Calculated properties

We ran DFT-r2SCAN on a substitutional Rh impurity at the Zr site in ZrO₂ glass (site-to-site average) (remark: the same calculation in HSE06 failed its lab check; a learned potential made the glass) and found that its (+1/0) level relative to the valence band maximum is 0.78 eV, its (0/−1) level relative to the valence band maximum is 1.42 eV, its (−1/−2) level relative to the valence band maximum is 2.77 eV, its (−2/−3) level relative to the valence band maximum is 3.18 eV and its (+1/−1) level relative to the valence band maximum is 1.10 eV.

When W on the Zr site in cubic W₂ZrO₈ (space group P2₁3) is calculated with DFT-HSE06, the (+2/+1) level relative to the valence band maximum is 2.85 eV, the (+2/+1) level's depth below the conduction band minimum is 2.33 eV, the (+1/0) level relative to the valence band maximum is 3.48 eV, the (+1/0) level's depth below the conduction band minimum is 1.70 eV, the (0/−1) level relative to the valence band maximum is 4.20 eV and the (0/−1) level's depth below the conduction band minimum is 0.98 eV.

We ran r2SCAN+rVV10 with HSE06 band edges on a Hg monovacancy in HgMgSe₂ (space group P4̄m2) (remark: further charges may be stable) and found that its (+2/0) level relative to the valence band maximum is 0.38 eV, its (+2/0) level's depth below the conduction band minimum is 1.13 eV, its (−1/−2) level relative to the valence band maximum is 0.89 eV and its (−1/−2) level's depth below the conduction band minimum is 0.62 eV.

We ran DFT-HSE06 on a substitutional Mg impurity at the Li site in Nb₇TaLi₈O₂₄ (space group R3) (9b position, fractional coordinates 0.17, 0.83, 0.33) (remark: further charges may be stable) and found that its (+1/0) level relative to the valence band maximum is 4.52 eV and its (+1/0) level's depth below the conduction band minimum is 0.61 eV.

We ran DFT-HSE06 on a substitutional Al impurity at the Zn site in ZnMg₅O₆ (space group C2/m) and found that its (+1/0) level relative to the valence band maximum is 5.46 eV and its (+1/0) level's depth below the conduction band minimum is 0.04 eV.

When a P monovacancy in CdMgSi₂P₄ (space group I4̄) is calculated with r2SCAN with HSE06 band edges, the (+3/+2) level relative to the valence band maximum is 0.29 eV, the (+3/+2) level's depth below the conduction band minimum is 1.82 eV, the (+2/+1) level relative to the valence band maximum is 0.34 eV, the (+2/+1) level's depth below the conduction band minimum is 1.77 eV, the (+1/0) level relative to the valence band maximum is 1.02 eV and the (+1/0) level's depth below the conduction band minimum is 1.09 eV.

When Ni on Mg's site in Mg2ZnSe2S (space group Cmc21) is calculated with r2SCAN with HSE06 band edges, the (+1/0) level relative to the valence band maximum is 0.55 eV, the (+1/0) level's depth below the conduction band minimum is 2.98 eV, the (0/−1) level relative to the valence band maximum is 2.54 eV and the (0/−1) level's depth below the conduction band minimum is 0.99 eV.

We ran DFT-HSE06 on a substitutional In impurity at the Hf site in La₂Hf₂O₇ glass (site-to-site average) (remark: this method failed its lab check; a learned potential made the glass) and found that its (0/−1) level relative to the valence band maximum is 0.84 eV, its (0/−1) level's depth below the conduction band minimum is 4.49 eV, its (−1/−2) level relative to the valence band maximum is 4.82 eV, its (−1/−2) level's depth below the conduction band minimum is 0.51 eV, its (−2/−3) level relative to the valence band maximum is 3.73 eV and its (−2/−3) level's depth below the conduction band minimum is 1.60 eV.

When the C interstitial in AlN glass (site-to-site average) is calculated with DFT-HSE06 (remark: this method failed its lab check in oxides; a learned potential made the glass; often metastable), the (+3/+2) level relative to the valence band maximum is -0.09 eV, the (+3/+2) level's depth below the conduction band minimum is 3.61 eV, the (−2/−3) level relative to the valence band maximum is 3.59 eV and the (−2/−3) level's depth below the conduction band minimum is -0.08 eV.

We ran DD-RSH-CAM on an O monovacancy in V₂CaO₆ (space group C2/m) (Wyckoff position 4i (0.09, 0, 0.73)) (remark: further charges may be stable) and found that its (+2/+1) level relative to the valence band maximum is 2.08 eV and its (+2/+1) level's depth below the conduction band minimum is 4.33 eV.

We ran r2SCAN with HSE06 band edges on a substitutional Eu impurity at the Ca site in CaAl₂O₇B₂ (space group R3̄c) and found that its (+1/0) level relative to the valence band maximum is 2.81 eV and its (+1/0) level's depth below the conduction band minimum is 3.78 eV.

When a substitutional C impurity at the O site in paralaurionite (PbOHCl) is calculated with r2SCAN+rVV10 with HSE06 band edges, the (+1/0) level relative to the valence band maximum is 2.13 eV, the (+1/0) level's depth below the conduction band minimum is 1.66 eV, the (0/−1) level relative to the valence band maximum is 2.21 eV, the (0/−1) level's depth below the conduction band minimum is 1.57 eV, the (−1/−2) level relative to the valence band maximum is 2.49 eV and the (−1/−2) level's depth below the conduction band minimum is 1.29 eV.

When a substitutional Sr impurity at the Y site in Y₂O₃ glass (site-to-site average) is calculated with DFT-r2SCAN (remark: the same calculation in HSE06 failed its lab check; a learned potential made the glass), the (0/−1) level relative to the valence band maximum is 0.39 eV.

We ran r2SCAN with HSE06 band edges on a substitutional F impurity at the S site in Pt₂KS₃ (space group R3̄m) and found that its (+1/0) level relative to the valence band maximum is 1.01 eV, its (+1/0) level's depth below the conduction band minimum is 1.10 eV, its (0/−1) level relative to the valence band maximum is 1.64 eV and its (0/−1) level's depth below the conduction band minimum is 0.48 eV.

We ran DFT-HSE06 on a substitutional Mg impurity at the Al site in Al₂SnB₂O₆F₂ (space group I4₁/amd) (remark: further charges may be stable) and found that its (0/−1) level relative to the valence band maximum is 0.62 eV and its (0/−1) level's depth below the conduction band minimum is 4.71 eV.

When an O monovacancy in ZnBa₃ON₂ (space group P4/mmm) is calculated with DFT-HSE06 (remark: further charges may be stable), the (+2/+1) level relative to the valence band maximum is 0.08 eV, the (+2/+1) level's depth below the conduction band minimum is 1.21 eV, the (+1/0) level relative to the valence band maximum is 1.20 eV and the (+1/0) level's depth below the conduction band minimum is 0.09 eV.

We ran DD-RSH-CAM on the H interstitial in AlInP₂ (space group I4̄2d) and found that its (+1/−1) level relative to the valence band maximum is 1.52 eV and its (+1/−1) level's depth below the conduction band minimum is 0.95 eV.

When Sn on the La site in SnCuLa₃Se₇ (space group P6₃) is calculated with r2SCAN+rVV10 with HSE06 band edges, the (+1/0) level relative to the valence band maximum is 0.30 eV, the (+1/0) level's depth below the conduction band minimum is 1.88 eV, the (0/−1) level relative to the valence band maximum is 0.45 eV and the (0/−1) level's depth below the conduction band minimum is 1.73 eV.

When Mg on Al's site in MgAl2S4 (space group Pnma) (site 4a at 0 0 0) is calculated with r2SCAN with HSE06 band edges (remark: further charges may be stable), the (0/−1) level relative to the valence band maximum is 0.77 eV and the (0/−1) level's depth below the conduction band minimum is 3.29 eV.

When O vacancy in NH4MgPO4·6H2O (space group Pmn21) (site 2a at 0 0.45 0.28) is calculated with r2SCAN+rVV10 with HSE06 band edges (remark: further charges may be stable), the (+2/0) level relative to the valence band maximum is 2.37 eV and the (+2/0) level's depth below the conduction band minimum is 4.35 eV.

We ran r2SCAN with HSE06 band edges on Nb vacancy in B-Nb2O5 (space group C2/c) (remark: further charges may be stable) and found that its (−1/−5) level relative to the valence band maximum is 2.25 eV and its (−1/−5) level's depth below the conduction band minimum is 1.82 eV.

We ran DFT-HSE06 on interstitial H in Zn4P6N12S (space group I-43m) and found that its (+1/−1) level relative to the valence band maximum is 3.80 eV and its (+1/−1) level's depth below the conduction band minimum is 2.03 eV.

When As on Ge's site in Ge3N4 (space group P31c) (site 6c at 0.08 0.51 0) is calculated with r2SCAN with HSE06 band edges (remark: further charges may be stable), the (+1/−1) level relative to the valence band maximum is 3.19 eV and the (+1/−1) level's depth below the conduction band minimum is 0.61 eV.

When Ce on Li's site in Li3BS3 (space group Pnma) (site 8d at 0.17 0.51 0.6) is calculated with r2SCAN with HSE06 band edges, the (+2/+1) level relative to the valence band maximum is 2.29 eV, the (+2/+1) level's depth below the conduction band minimum is 1.85 eV, the (+1/0) level relative to the valence band maximum is 2.94 eV, the (+1/0) level's depth below the conduction band minimum is 1.19 eV, the (0/−1) level relative to the valence band maximum is 3.74 eV and the (0/−1) level's depth below the conduction band minimum is 0.40 eV.

When a native Ag interstitial in chalcopyrite AlAgSe₂ is calculated with DFT-HSE06, the (+1/0) level relative to the valence band maximum is 2.27 eV and the (+1/0) level's depth below the conduction band minimum is 0.03 eV.

When a substitutional F impurity at the Te site in InBiTeS₂ (space group P2₁/m) is calculated with r2SCAN+rVV10 with HSE06 band edges, the (+1/−1) level relative to the valence band maximum is 1.19 eV and the (+1/−1) level's depth below the conduction band minimum is 0.42 eV.

When a Cu monovacancy in CuBaSF (space group P4/nmm) is calculated with DFT-HSE06, the (0/−1) level relative to the valence band maximum is 0.12 eV and the (0/−1) level's depth below the conduction band minimum is 2.64 eV.

When Ta on Nb's site in Nb2O2(SO4)3 (space group Pna21) (site 4a at 0.06 0.12 0) is calculated with DD-RSH-CAM, the (+2/+1) level relative to the valence band maximum is 0.98 eV, the (+2/+1) level's depth below the conduction band minimum is 6.11 eV, the (+1/0) level relative to the valence band maximum is 1.94 eV and the (+1/0) level's depth below the conduction band minimum is 5.15 eV.

We ran r2SCAN+rVV10 with HSE06 band edges on a native Te interstitial in tetradymite Bi₂Te₂S (remark: further charges may be stable) and found that its (+4/+1) level relative to the valence band maximum is 0.47 eV, its (+4/+1) level's depth below the conduction band minimum is 0.31 eV, its (+1/0) level relative to the valence band maximum is 0.51 eV and its (+1/0) level's depth below the conduction band minimum is 0.27 eV.

When a substitutional Gd impurity at the Sn site in SnGe₇Te₈ (space group R3m) is calculated with DFT-HSE06 (remark: further charges may be stable; 4f levels left out), the (+1/0) level relative to the valence band maximum is 0.56 eV and the (+1/0) level's depth below the conduction band minimum is 0.00 eV.

When a substitutional Si impurity at the Ga site in Ga₈SbAs₇ (space group F4̄3m) (16e site (0.13, 0.13, 0.13)) is calculated with r2SCAN with HSE06 band edges, the (+1/0) level relative to the valence band maximum is 0.91 eV and the (+1/0) level's depth below the conduction band minimum is 0.01 eV.

We ran r2SCAN+rVV10 with HSE06 band edges on V on Cu's site in CuHg2AlSe4 (space group I-4) (remark: further charges may be stable) and found that its (+2/+1) level relative to the valence band maximum is 0.73 eV and its (+2/+1) level's depth below the conduction band minimum is 0.14 eV.